Calculated properties

| crystal | symmetry | theory | solar absorptivity of the opaque material [%] | luminous transmittance of a 10 nm thick film [%] | width of the hyperbolic region [eV] | avg. Im ε_inter for λ from 800 to 2500 nm |
|---|---|---|---|---|---|---|
| Ca2AcSnN | #123 | r²SCAN+rVV10 | 64 | 40 | 0.00 | 8.7 |
| CaLaSn | #139 | r2SCAN | 53 | 30 | 0.00 | 17 |